First-principles data

According to r2SCAN+U, Ba3VO5 (I4/mcm) has a bulk modulus of 77 GPa.
According to r2SCAN+SOC, MgMn2WO6 (P21/c) has a magnetic anisotropy constant of 0.25 MJ/m³ and a magnetic anisotropy energy of 0.084 meV per magnetic atom.
According to AMSET without the carriers' screening of phonons (r2SCAN's bands fitted to HSE06's, with spin-orbit coupling), Cu3Au3Ta2Te8 (R3m) (temperature: 600, bands: hse06, carriers: holes, doping: 19) has a Seebeck coefficient with 10¹⁹ holes per cm³ at 600 K by AMSET of 353 μV/K, a peak power factor with holes at 600 K by AMSET of 29.1 μW/(cm K²), a peak power factor with holes at 600 K by AMSET along the best axis of 31.0 μW/(cm K²), a ratio of the best axis's peak power factor with holes at 600 K by AMSET to the worst axis's at that doping of 1.2 and a peak figure of merit with holes at 600 K for an assumed lattice of 1.11.
At the r2SCAN with hybrid band edges level, an a-Sc0.6Ta0.4O1.9/4H-SiC stack (remark: a learned potential made the glass) shows a hole barrier of 2.059 eV.
According to a dielectric-dependent hybrid+SOC, BaxPb1−xTiO3 (x = 0.5)/KNbxSb1−xO3 (x = 0.75), strained to PbSnO3 (001) has a hole barrier from the first layer into the second of 0.512 eV, a computed first layer's gap of 2.653 eV and a computed second layer's gap of 3.017 eV.
According to r2SCAN+rVV10 with HSE06 band edges, Br at the Se position (BrSe) in RbBSe3 (P2_1/c) (4e site (0.04, 0.69, 0.86)) has a transition level above valence band (0/-1) of 1.36 eV and a transition level below conduction band (0/-1) of 1.14 eV.
According to r2SCAN with HSE06 band edges, Al at the Si position (AlSi) in 24R-SiC (3a site at x = 0, y = 0, z = 0.71, growth conditions giving the lowest defect formation energy) (remark: further charges may be stable) has a formation energy with Fermi level at valence band top (charge -1) of 2.21 eV.
At the r2SCAN+U level, RaGdFe2O5 (P4/mmm) shows a sizes of spin moments (with spin-orbit coupling, Gd) of 6.87 μB and a sizes of spin moments (with spin-orbit coupling, Fe) of 3.69 μB.
At the HSE06 level, Nb2Mo3 (R-3m) (at 2 GPa) shows a lowest optical phonon at the zone centre (negative if imaginary) of 208.3 cm⁻¹.
At the r2SCAN level, Sr2Zn2Si (C2/m) shows a plasma frequency of 2.26 eV, a rms Fermi velocity of 3.64 ×10⁵ m/s, a resistivity times mean free path of 37.7 ×10⁻¹⁶ Ω m², a lowest plasma frequency of 1.74 eV, a highest plasma frequency of 2.72 eV and a resistivity times mean free path along best axis of 28.0 ×10⁻¹⁶ Ω m².
At the PBEsol level, Y2BiO2 (I4/mmm) (remark: doubtful) shows a refractive index at 589 nm of 1.609 and an extinction coefficient at 589 nm of 0.217.
According to r2SCAN, rock salt ScS (Fm-3m) (600 K) has a median free path (heat carriers) of 110 nm, a median speed (heat carriers) of 4.1 km/s and a median lifetime (heat carriers) of 22 ps.